Calculated properties

Na2CePmS4 (space group P2/m)
functional: r²SCAN shifted to the HSE06 gap
refractive index in the long-wavelength limit: 2.07
electronic contribution to the dielectric constant: 4.28
refractive index at 589 nm: 2.13
optical birefringence (λ → ∞): 0.109
optical birefringence at 589 nm: 0.127
Abbe coefficient: 21

FeRhPt4 (space group Amm2)
functional: DFT (r2SCAN)
density of states within about 0.2 eV of the Fermi energy: 0.801 states/eV per atom
spin polarisation in the vicinity of the Fermi level: -22.09 %
maximum local spin moment: 3.504 Bohr magnetons

vertical PtTeSe/SnSe2 heterostructure of monolayers
functional: HSE06 with r²SCAN's spin-orbit shift
computed band gap Eg of SnSe2: 1.452 eV
computed band gap Eg of PtTeSe: 1.131 eV

Ag2NiV2Te6 (space group P-1)
functional: r²SCAN+rVV10
principal EFG component Vzz at the V site: 1.71 ×10²¹ V/m²
V quadrupolar asymmetry parameter ηQ: 0.65
size of the V NMR quadrupolar coupling CQ: 2.15 MHz
highest V NQR frequency: 0.440 MHz

FrLiSnF6 (space group P312)
functional: DFT (r2SCAN)
principal EFG component Vzz at the Sn site: 1.01 ×10²¹ V/m²
Sn quadrupolar asymmetry parameter ηQ: 0.00
principal EFG component Vzz at the F site: 10.4 ×10²¹ V/m²
F quadrupolar asymmetry parameter ηQ: 0.12

K2LiSb (space group F-43m)
functional: DFT (PBEsol)
remark: doubtful
mean electronic dielectric constant ε∞: 7.596
direction-averaged n(0): 2.756

W3Al4Ge2 (space group C2)
functional: DFT (r2SCAN)
K0: 183 GPa

BaAg2Se2 (space group I4/mmm)
functional: r²SCAN+rVV10
modulus of rigidity: 23.0 GPa
tensile modulus: 60.7 GPa
Poisson ratio: 0.32
calculated density: 6.92 g/cm3
bulk modulus: 56.7 GPa
universal elastic anisotropy index: 0.21